Simulation summary

Compound; Symmetry; Theory; Result
KBa2ClF4; P4/mmm, No. 123; r2SCAN; unit cell volume (8 atoms) 186.1 Å³
GdSb2O4Cl; P4/mmm, No. 123; r²SCAN+rVV10; "volume of the conventional unit cell 125.2 Å³; number of atoms in the cell 8; volume per atom 15.65 Å³"
ScCo2Sn; Fm-3m, No. 225; PET-OMat-S (machine-learned potential); "volume of the conventional unit cell 239.5 Å³; number of formula units Z 4"
RbSc(SeO3)2; P63mc; r²SCANh; "conventional cell volume 333.8 Å³; number of atoms in the cell 20"